Computed values

Q: What does DFT (r2SCAN) give for Mg4Cu2In3 in C2/m?
A: The interband ε2 (0.5 eV) is 86, the interband ε2 (0.75 eV) is 66, the interband ε2 (1 eV) is 47, the interband ε2 (1.25 eV) is 34, the interband ε2 (1.5 eV) is 29 and the interband ε2 (2 eV) is 27.

Task: estimate the DFT (r2SCAN) result for the Pd-Au-Sn compound Pd₅AuSn₃ in P6₃/mcm.
Answer: interband ε2 (0.5 eV) 95, interband ε2 (0.75 eV) 50, interband ε2 (1 eV) 31, interband ε2 (1.25 eV) 22, interband ε2 (1.5 eV) 20 and interband ε2 (2 eV) 13

Task: estimate the DFT (r2SCAN) result for the Pd-Zn compound Pd₆Zn in R3̄m.
Answer: interband ε2 (3 eV) 10 and interband ε2 (5 eV) 5.2

Task: estimate the DFT (r2SCAN) result for Ni₂Rh₂GeSi in Pmc2₁.
Answer: interband ε2 (0.5 eV) 54, interband ε2 (0.75 eV) 48, interband ε2 (1 eV) 30, interband ε2 (1.25 eV) 22, interband ε2 (1.5 eV) 22 and interband ε2 (2 eV) 21

Q: What does r2SCAN+rVV10 give for La₄CoSb₂ (lanthanum cobalt antimonide) in I4/mmm?
A: The interband ε2 (0.5 eV) is 42, the interband ε2 (0.75 eV) is 25, the interband ε2 (1 eV) is 21, the interband ε2 (1.25 eV) is 15, the interband ε2 (1.5 eV) is 14 and the interband ε2 (2 eV) is 12.

Task: estimate the DFT (r2SCAN) result for the Nb-Pt-Zn compound NbPt₉Zn₂ in P4/mmm.
Answer: interband ε2 (3 eV) 19 and interband ε2 (5 eV) 6.5

Task: estimate the DFT (r2SCAN) result for the Sc-Au-Sn compound Sc₂Au₂Sn in P4/mbm.
Answer: interband ε2 (0.5 eV) 25, interband ε2 (0.75 eV) 53, interband ε2 (1 eV) 47, interband ε2 (1.25 eV) 27, interband ε2 (1.5 eV) 24 and interband ε2 (2 eV) 27

Task: estimate the DFT (r2SCAN) result for NdCu4Au in F-43m.
Answer: interband ε2 (3 eV) 13 and interband ε2 (5 eV) 8.6